compound, theory, remark, harmonic lattice specific heat C_V at 500 K [J/g·K], harmonic lattice specific heat C_V at 600 K [J/g·K]
amorphous Ge24Se50Te26, r2SCAN+rVV10, a learned potential made the glass, 0.272, 0.273